First-principles data

r2SCAN+rVV10 predicts that La4Te7 in P-42m has a La 5d partial density of states at the Fermi level per eV per La atom of 0.16, a La 4f partial density of states at the Fermi level per eV per La atom of 0.032, a Te 5s partial density of states at the Fermi level per eV per Te atom of 0.005 and a Te 5p partial density of states at the Fermi level per eV per Te atom of 0.10.
r²SCAN gives orthorhombic Hf3Ga4 in Cmcm, #63 a Hf 5d partial density of states at the Fermi level per eV per Hf atom of 0.74, a Ga 4s partial density of states at the Fermi level per eV per Ga atom of 0.017 and a Ga 4p partial density of states at the Fermi level per eV per Ga atom of 0.15.
r²SCAN predicts that La6CuSn2 in P-62m has a La 5d partial density of states at the Fermi level per eV per La atom of 0.85, a La 4f partial density of states at the Fermi level per eV per La atom of 0.085, a Cu 3d partial density of states at the Fermi level per eV per Cu atom of 0.11, a Sn 5s partial density of states at the Fermi level per eV per Sn atom of 0.010 and a Sn 5p partial density of states at the Fermi level per eV per Sn atom of 0.15.
r²SCAN predicts that rhombohedral CaGdO2 in R-3m, #166 has a Ca 3d partial density of states at the Fermi level per eV per Ca atom of 0.15, a Gd 5d partial density of states at the Fermi level per eV per Gd atom of 0.67, a Gd 4f partial density of states at the Fermi level per eV per Gd atom of 0.11 and an O 2p partial density of states at the Fermi level per eV per O atom of 0.048.
r²SCAN predicts that La6NiAl2 in P-62m has a La 5d partial density of states at the Fermi level per eV per La atom of 0.87, a La 4f partial density of states at the Fermi level per eV per La atom of 0.11, a Ni 3d partial density of states at the Fermi level per eV per Ni atom of 0.13 and an Al 3p partial density of states at the Fermi level per eV per Al atom of 0.53.
r²SCAN predicts that La2Au3ZnAl4 in P-4m2 has a La 5d partial density of states at the Fermi level per eV per La atom of 0.91, a La 4f partial density of states at the Fermi level per eV per La atom of 0.088, an Au 5d partial density of states at the Fermi level per eV per Au atom of 0.088, a Zn 3d partial density of states at the Fermi level per eV per Zn atom of 0.012 and an Al 3p partial density of states at the Fermi level per eV per Al atom of 0.39.
r²SCAN gives rhombohedral Pt5Sn in R32, #155 a Pt 5d partial density of states at the Fermi level per eV per Pt atom of 0.71, a Sn 5s partial density of states at the Fermi level per eV per Sn atom of 0.11 and a Sn 5p partial density of states at the Fermi level per eV per Sn atom of 0.17.
r²SCAN gives LaMgPdAg in R3m a La 5d partial density of states at the Fermi level per eV per La atom of 1.04, a La 4f partial density of states at the Fermi level per eV per La atom of 0.10, a Pd 4d partial density of states at the Fermi level per eV per Pd atom of 0.12 and an Ag 4d partial density of states at the Fermi level per eV per Ag atom of 0.034.
r²SCAN predicts that monoclinic Sr2InSn in P2_1/m, #11 has a Sr 4d partial density of states at the Fermi level per eV per Sr atom of 0.39, an In 5s partial density of states at the Fermi level per eV per In atom of 0.010, an In 5p partial density of states at the Fermi level per eV per In atom of 0.71, a Sn 5s partial density of states at the Fermi level per eV per Sn atom of 0.006 and a Sn 5p partial density of states at the Fermi level per eV per Sn atom of 0.25.
r²SCAN predicts that hexagonal Co3Ni3Pt in P6_3/m, #176 has a Co 3d partial density of states at the Fermi level per eV per Co atom of 0.77, a Ni 3d partial density of states at the Fermi level per eV per Ni atom of 0.98 and a Pt 5d partial density of states at the Fermi level per eV per Pt atom of 0.27.
r²SCAN predicts that tetragonal LiZr3In4 in P4/mmm, #123 has a Zr 4d partial density of states at the Fermi level per eV per Zr atom of 0.92, an In 5s partial density of states at the Fermi level per eV per In atom of 0.030 and an In 5p partial density of states at the Fermi level per eV per In atom of 0.21.
r²SCAN predicts that orthorhombic Ti6Fe5Ir in Cmmm, #65 has a Ti 3d partial density of states at the Fermi level per eV per Ti atom of 0.27, a Fe 3d partial density of states at the Fermi level per eV per Fe atom of 0.58 and an Ir 5d partial density of states at the Fermi level per eV per Ir atom of 0.16.
r²SCAN predicts that monoclinic Zr2NiAs in P2_1/m, #11 has a Zr 4d partial density of states at the Fermi level per eV per Zr atom of 0.83, a Ni 3d partial density of states at the Fermi level per eV per Ni atom of 0.51, an As 4s partial density of states at the Fermi level per eV per As atom of 0.008 and an As 4p partial density of states at the Fermi level per eV per As atom of 0.071.
r²SCAN predicts that Hf2Ir5Ga in Pbam has a Hf 5d partial density of states at the Fermi level per eV per Hf atom of 0.11, an Ir 5d partial density of states at the Fermi level per eV per Ir atom of 0.63, a Ga 4s partial density of states at the Fermi level per eV per Ga atom of 0.016 and a Ga 4p partial density of states at the Fermi level per eV per Ga atom of 0.087.
r²SCAN gives Nb2V4Co3C3 in C2/c a Nb 4d partial density of states at the Fermi level per eV per Nb atom of 0.74, a V 3d partial density of states at the Fermi level per eV per V atom of 0.73, a Co 3d partial density of states at the Fermi level per eV per Co atom of 0.54 and a C 2p partial density of states at the Fermi level per eV per C atom of 0.077.
r²SCAN predicts that Ca2Ag3Ga2 in C2/m has a Ca 3d partial density of states at the Fermi level per eV per Ca atom of 0.39, an Ag 4d partial density of states at the Fermi level per eV per Ag atom of 0.057, a Ga 4s partial density of states at the Fermi level per eV per Ga atom of 0.029 and a Ga 4p partial density of states at the Fermi level per eV per Ga atom of 0.73.